Computed values

| formula | space group | case | method | result | lab value |
|---|---|---|---|---|---|
| NaMn3Nb4O12 | Im-3, cubic | double counting: following, kelvin: 600 | PBEsol+DMFT at 600 K, paramagnetic | paramagnet's gap by DMFT 0.0 eV; paramagnet's largest lasting local moment along one axis by DMFT 4.8 μB; largest instantaneous local moment along one axis by DMFT 4.83 μB | - |
| CaFe4Al8 | I4/mmm, tetragonal | double counting: fixed, kelvin: 600 | PBEsol+DMFT at 600 K with a fixed double counting, paramagnetic | paramagnet's gap by DMFT 0.0 eV; mass enhancement by DMFT 2.7; electronic heat capacity coefficient γ by DMFT, per formula unit 130.7 mJ/(mol K²); paramagnet's largest lasting local moment along one axis by DMFT 1.1 μB; largest instantaneous local moment along one axis by DMFT 1.96 μB | - |
| AcMn7O12 | Im-3, cubic | double counting: following, kelvin: 600 | PBEsol+DMFT at 600 K, paramagnetic | paramagnet's gap by DMFT 0.0 eV; paramagnet's largest lasting local moment along one axis by DMFT 4.0 μB; largest instantaneous local moment along one axis by DMFT 4.04 μB | - |
| MnOs3 | P63/mmc, hexagonal | double counting: fixed, kelvin: 600 | PBEsol+DMFT at 600 K with a fixed double counting, paramagnetic | paramagnet's gap by DMFT 0.0 eV; paramagnet's largest lasting local moment along one axis by DMFT 2.5 μB; largest instantaneous local moment along one axis by DMFT 3.02 μB | - |
| NbMnBe | Imma | double counting: fixed, kelvin: 600 | PBEsol+DMFT at 600 K with a fixed double counting, paramagnetic | paramagnet's gap by DMFT 0.0 eV; mass enhancement by DMFT 1.4; electronic heat capacity coefficient γ by DMFT, per formula unit 8.6 mJ/(mol K²); paramagnet's largest lasting local moment along one axis by DMFT 0.5 μB; largest instantaneous local moment along one axis by DMFT 2.13 μB | - |
| alpha-manganese telluride | - | double counting: following, kelvin: 600 | PBEsol+DMFT at 600 K, paramagnetic | paramagnet's gap by DMFT 1.4 eV; paramagnet's largest lasting local moment along one axis by DMFT 4.7 μB; largest instantaneous local moment along one axis by DMFT 4.76 μB | MnTe (P63/mmc): band gap 1.3 eV (approximate) |
| D03 Fe3Ge | - | double counting: fixed, kelvin: 600 | PBEsol+DMFT at 600 K with a fixed double counting, paramagnetic | paramagnet's gap by DMFT 0.0 eV; paramagnet's largest lasting local moment along one axis by DMFT 2.4 μB; largest instantaneous local moment along one axis by DMFT 2.64 μB | - |
| Co6H | P-31m | double counting: fixed, kelvin: 600 | PBEsol+DMFT at 600 K with a fixed double counting, paramagnetic | paramagnet's gap by DMFT 0.0 eV; mass enhancement by DMFT 2.1; electronic heat capacity coefficient γ by DMFT, per formula unit 96.1 mJ/(mol K²); paramagnet's largest lasting local moment along one axis by DMFT 0.7 μB; largest instantaneous local moment along one axis by DMFT 1.59 μB | - |
| W2FeB2 | Immm, orthorhombic | double counting: fixed, kelvin: 600 | PBEsol+DMFT at 600 K with a fixed double counting, paramagnetic | paramagnet's gap by DMFT 0.0 eV; mass enhancement by DMFT 1.4; electronic heat capacity coefficient γ by DMFT, per formula unit 9.1 mJ/(mol K²); paramagnet's largest lasting local moment along one axis by DMFT 0.5 μB; largest instantaneous local moment along one axis by DMFT 1.79 μB | - |